DFT results

Calculations on In5Co in I4/mcm with DFT-r2SCAN yield a volume of 22.1 Å³ per atom.
With optPBE-vdW, we obtain for SrCa3O4 in Cmmm (remark: doubtful) a mean electron mass of 0.58 electron masses.
Calculations on the (100) surface of SrLaNiO4 in I4mm (5.7 Å film) with PBEsol+DMFT yield a largest lasting moment of a d shell in the paramagnet of 1.605 μB and a largest instantaneous moment of a d shell of 1.743 μB.
Calculations on Al5Ag3 in C2/m with DFT-r2SCAN yield an elastic constant (C44) of 43.3 GPa, an elastic constant (C55) of 33.5 GPa, an elastic constant (C66) of 18.4 GPa, an elastic constant (C15) of 3.8 GPa, an elastic constant (C25) of -11.5 GPa and an elastic constant (C35) of -12.5 GPa.
With DFT-r2SCAN, we obtain for BaSr2AsPO8 in R3m a mean electron mass of 0.49 electron masses.
Calculations on Bi2Mg2Ba in P-3m1 (temp. 300 K) with r2SCAN+rVV10 yield a median free path (heat carriers) of 46 nm, a median speed (heat carriers) of 1.5 km/s and a median lifetime (heat carriers) of 33 ps.
Calculations on MnReGe2 in P2_1 with DFT-r2SCAN yield a density of 11.03 g/cm³, an energy above competing phases of 57 meV/atom, a cohesive energy of 4.65 eV/atom and a states at Fermi level of 0.37 per eV per atom.
With HSE06+D3(BJ), we obtain for 2H-NbSe2 (+1.5% uniaxial deformation along [1-100]) a density of states within about 0.2 eV of the Fermi level of 0.737 states/eV per atom, an energy relative to the unstrained cell of 1.824 meV/atom and a uniaxial stress, positive in tension of 2.148 GPa.
Calculations on InScTe2 in R-3m with r2SCAN+rVV10 yield an elastic constant (C11) of 69.4 GPa, an elastic constant (C12) of 18.2 GPa, an elastic constant (C13) of 23.6 GPa, an elastic constant (C33) of 60.1 GPa, an elastic constant (C44) of 33.1 GPa and an elastic constant (C14) of 13.7 GPa.
Calculations on Ir3FeHf4 in I4/mmm with WC yield a density of states within about 0.2 eV of the Fermi level of 0.708 states/eV per atom, a spin polarisation near the Fermi level of 8.16 % and a largest spin moment on one atom of 1.404 μB.
Calculations on MnCuO2 in C2/m with DFT-HSE06 yield a calculated band gap of 1.91 eV.
Calculations on KAsSe2 in Cc (using the r2SCAN-rVV10 relaxed structure) with r2SCAN0 yield a calculated least direct gap of 3.22 eV.